DFT results

BiIn₂SbTe₆ [#6], +3% biaxial strain parallel to (001), zero out-of-plane strain | r2SCAN+D3(BJ) | mean in-plane stress (negative in compression): 2.405 GPa